Computed values

LaAg4Si2 (space group I4/mmm); HSE06; unit cell volume (14 atoms): 269.5 Å³
Mg2(OH)3Cl (space group Pmn21); r²SCAN+rVV10; cell volume (18 atoms): 175.9 Å³